{"formula": "orthorhombic Ge₅Si₃", "sg": "Pmm2, No. 25", "xc": "GFN1-xTB (tight binding)", "unit-cell volume [Å³]": 187.5, "number of formula units Z": 1}
{"formula": "monoclinic Al₂Te₃Se₂", "sg": "Cm, No. 8", "xc": "PET-OMAD-S (machine-learned potential)", "cell volume [Å³]": 388.1, "number of formula units Z": 2, "volume per atom [Å³]": 27.72}
{"formula": "YSc2In3Se6", "sg": "C2/m", "xc": "DFT-r2SCAN", "conventional cell volume (Z = 2) [Å³]": 636.4}
{"formula": "LaInAlSn", "sg": "Pmmm", "xc": "PET-OMAD-S (machine-learned potential)", "unit cell volume [Å³]": 97.70, "number of atoms in the cell": 4}
{"formula": "monoclinic BaPb₃Cl₈", "sg": "Pm, No. 6", "xc": "r²SCAN+rVV10", "unit cell volume (12 atoms) [Å³]": 319.7}
{"formula": "Ca3Pd2Pt", "sg": "P4/mmm", "xc": "DFT-r2SCAN", "cell volume V (6 atoms) [Å³]": 127.7}
{"formula": "orthorhombic NiPtCu₃", "sg": "Imm2, No. 44", "xc": "SevenNet-l3i5 (machine-learned potential)", "unit cell volume (Z = 2) [Å³]": 125.1, "volume per atom [Å³]": 12.51}
{"formula": "rhombohedral AgNiAsCl", "sg": "R3m, No. 160", "xc": "DFT-PBEsol", "cell volume (hexagonal axes, Z = 3) [Å³]": 208.0}
{"formula": "orthorhombic ReFeB", "sg": "Pnma, No. 62", "xc": "DFT-r2SCAN", "unit-cell volume (12 atoms) [Å³]": 123.8, "volume per atom [Å³]": 10.32}
{"formula": "tetragonal BaO₃", "sg": "P4̄2₁m, No. 113", "xc": "DFT-r2SCAN", "volume of the unit cell [Å³]": 116.4, "number of formula units Z": 2}
{"formula": "rhombohedral SrSiH₆", "sg": "R3̄m, No. 166", "xc": "DFT-HSE06", "unit cell volume (hexagonal axes, Z = 3) [Å³]": 234.8}
{"formula": "orthorhombic ordered Sc₂Te₀.₇₅Se₀.₂₅", "sg": "Amm2, No. 38", "xc": "MACE-MPA-0 (machine-learned potential)", "cell volume V (24 atoms) [Å³]": 527.8}
{"formula": "rhombohedral TaV₂MoO₆", "sg": "R3, No. 146", "xc": "r²SCAN+U", "volume of the unit cell (hexagonal axes) [Å³]": 339.0, "number of atoms in the cell": 30}
{"formula": "orthorhombic Cr₃W", "sg": "Immm, No. 71", "xc": "DFT-PBEsol", "unit cell volume [Å³]": 99.13, "number of formula units Z": 2}
{"formula": "cubic HfVZn₄", "sg": "F4̄3m, No. 216", "xc": "DFT-r2SCAN", "unit cell volume [Å³]": 361.4, "number of formula units Z": 4, "volume per atom [Å³]": 15.06}
{"formula": "cubic CsKMoF₆", "sg": "F4̄3m, No. 216", "xc": "CHGNet 0.3.0 (machine-learned potential)", "conventional cell volume [Å³]": 724.7, "number of formula units Z": 4}
{"formula": "tetragonal CdZnSb₃As", "sg": "P4₁, No. 76", "xc": "DFT-r2SCAN", "unit cell volume (24 atoms) [Å³]": 752.6}
{"formula": "monoclinic Tl₅InCl₆", "sg": "C2/m, No. 12", "xc": "r²SCAN+rVV10", "unit cell volume (Z = 2) [Å³]": 770.4, "volume per atom [Å³]": 32.10}
{"formula": "orthorhombic Cu₂CdGeSe₂Te₂", "sg": "Fmm2, No. 42", "xc": "DFT-PBEsol", "cell volume [Å³]": 806.7, "number of atoms in the cell": 32, "volume per atom [Å³]": 25.21}
{"formula": "tetragonal YPtAu₂", "sg": "I4/mmm, No. 139", "xc": "SevenNet-0 (machine-learned potential)", "conventional cell volume (Z = 2) [Å³]": 153.0, "volume per atom [Å³]": 19.12}
{"formula": "rhombohedral SnGeSSe", "sg": "R3m, No. 160", "xc": "DFT-PBEsol", "remark": "doubtful: it relaxed to a cell whose proportions differ from the given one's by over 8%", "volume of the unit cell (hexagonal axes) [Å³]": 272.8, "number of atoms in the cell": 12}
{"formula": "monoclinic MnPtAs₄", "sg": "P2/m, No. 10", "xc": "DFT-r2SCAN", "unit-cell volume [Å³]": 112.3, "number of atoms in the cell": 6, "volume per atom [Å³]": 18.71}
{"formula": "rhombohedral Ba₂Mg₁₆In", "sg": "R3m, No. 160", "xc": "DFT-r2SCAN", "cell volume V (hexagonal axes, 57 atoms) [Å³]": 1506, "volume per atom [Å³]": 26.42}
{"formula": "cubic IrLiIn₂", "sg": "Fm3̄m, No. 225", "xc": "DFT-PBEsol", "unit cell volume (16 atoms) [Å³]": 267.8}
{"formula": "tetragonal ordered PbS₀.₅Se₀.₅", "sg": "P4/mmm, No. 123", "xc": "DFT-r2SCAN", "volume of the conventional unit cell (4 atoms) [Å³]": 112.5}
{"formula": "cubic Zr₄Rh₄Sb₃As", "sg": "P4̄3m, No. 215", "xc": "DFT-r2SCAN", "cell volume [Å³]": 243.7, "number of formula units Z": 1}
{"formula": "trigonal Co₂SnGe₂", "sg": "P3̄m1, No. 164", "xc": "MS-B86bl", "conventional cell volume (Z = 1) [Å³]": 75.43, "volume per atom [Å³]": 15.09}
{"formula": "cubic Nb₂VMo", "sg": "Fm3̄m, No. 225", "xc": "MS0", "unit cell volume (16 atoms) [Å³]": 257.2, "volume per atom [Å³]": 16.07}
{"formula": "hexagonal lanthanum(III) bromide", "sg": "P6₃/m, No. 176", "xc": "RPBE", "remark": "it relaxed far from the starting structure", "unit cell volume [Å³]": 508.2, "number of formula units Z": 2, "volume per atom [Å³]": 63.52}
{"formula": "monoclinic Sc₂TaNbO₈", "sg": "C2, No. 5", "xc": "DFT-r2SCAN", "cell volume (24 atoms) [Å³]": 265.0}
{"formula": "hexagonal Zr₄SeS", "sg": "P6̄m2, No. 187", "xc": "PET-MAD-S 1.6 (machine-learned potential)", "cell volume [Å³]": 127.2, "number of formula units Z": 1}
{"formula": "TiMo15", "sg": "Pm-3m", "xc": "DFT-HSE06", "unit cell volume (16 atoms) [Å³]": 246.1, "volume per atom [Å³]": 15.38}